Simulation summary

- Hf2 Se7 Te3 Zr3 in Cm, monoclinic: rVV10 unit cell volume 830.8 Å³, number of formula units Z 2
- Ga4 Ni4 Y3 in Immm, orthorhombic: DFT (r2SCAN) unit cell volume (22 atoms) 385.9 Å³, volume per atom 17.54 Å³
- Cu3 Se2 Te1 in P3m1, trigonal: SevenNet-l3i5 (machine-learned potential) unit cell volume (12 atoms) 258.0 Å³
- SrAl2Ge2As2 in R-3m: r²SCAN+rVV10 unit cell volume (hexagonal axes) 499.8 Å³, number of atoms in the cell 21
- Hf1 N6 Zr5 in C2/m, monoclinic: DFT (LDA) unit cell volume (24 atoms) 277.6 Å³
- Na1 S2 Sc1 in R3̄m, rhombohedral: DFT (LDA) unit cell volume (hexagonal axes) 226.4 Å³, number of formula units Z 3, volume per atom 18.87 Å³
- C₆H₆IKO₄S in P2₁/c, monoclinic: r²SCAN+rVV10 unit cell volume (76 atoms) 965.2 Å³
- Bi3GaS6 in Cmc21: DFT (r2SCAN) unit cell volume (Z = 4) 993.2 Å³
- Co1 Ru8 in I4/mmm, tetragonal: GFN1-xTB (tight binding) unit cell volume (Z = 2) 244.5 Å³
- ordered Ga₀.₆Al₀.₄As₀.₂Sb₀.₈ in R3m, rhombohedral: DFT (r2SCAN) unit cell volume (hexagonal axes) 837.3 Å³, number of atoms in the cell 30
- Fe2 Mn1 Si1 in Fm3̄m, cubic: DFT (r2SCAN) unit cell volume (Z = 4) 172.8 Å³
- NaBS2 in R3m: DFT-PBEsol unit cell volume (hexagonal axes, Z = 3) 208.5 Å³
- Ac1 Ag1 Se3 Sr1 in P2₁/m, monoclinic: r²SCAN+rVV10 unit cell volume 355.4 Å³, number of formula units Z 2, volume per atom 29.62 Å³
- Br4 Cl2 Mg3 in C2/c, monoclinic: r²SCAN+rVV10 unit cell volume (Z = 4) 905.0 Å³
- Ru1 Ta2 Zr2 in I4/mmm, tetragonal: DFT (r2SCAN) (remark: doubtful: it relaxed to a cell whose proportions differ from the given one's by over 8%) unit cell volume (Z = 2) 196.0 Å³
- Th3Mn2Ge7 in Cmmm: DFT (r2SCAN) unit cell volume (24 atoms) 486.7 Å³